| formula | symmetry | measured | functional | result |
|---|---|---|---|---|
| Hf2Ge | I4/mcm | a = 6.58, c = 5.37 Å (CuAl2 type) | GGA-PBEsol | mass density 12.66 g/cm³; average nearest-neighbour interatomic distance 2.745 Å; a-axis lattice constant 6.545 Å; length of lattice vector c 5.262 Å; average Ge-site bond length (10 nearest neighbors) 2.767 Å |
| cadmium indium selenide | #156 | CdIn2Se4 (tetragonal pseudocubic, P-42m): density = 5.54 g/cm³ | HSE06+D3 | mass density 5.83 g/cm³; energy relative to competing phases 88 meV per atom |